Computed values

PET-MAD-S 1.6 (machine-learned potential) predicts that LuPt5P (P4/mmm) has a conventional cell volume (7 atoms) of 112.5 Å³.
GGA-PBEsol gives Pb2Sn2Se3Te (Cm) a conventional cell volume of 456.2 Å³, a number of formula units Z of 2 and a volume per atom of 28.51 Å³.
r2SCAN meta-GGA predicts that YInW2N6 (R3) has a conventional cell volume (hexagonal axes, Z = 3) of 365.4 Å³ and a volume per atom of 12.18 Å³.
r2SCAN meta-GGA gives ScHf3Sn2C2 (P3m1) a conventional cell volume (8 atoms) of 140.2 Å³.
GGA-PBEsol gives Ca2NbSnO6 (I4/m) a conventional cell volume (Z = 2) of 256.6 Å³.
r2SCAN meta-GGA predicts that Zn3FeSe4 (P-4m2) has a conventional cell volume of 181.6 Å³, a number of formula units Z of 1 and a volume per atom of 22.70 Å³.
r2SCAN+U predicts that K2BaV2(PO4)4 (C2/m) has a conventional cell volume of 697.5 Å³ and a number of atoms in the cell of 50.
r2SCAN meta-GGA gives Cu3Pt (Pm-3m) a conventional cell volume of 50.19 Å³ and a number of formula units Z of 1.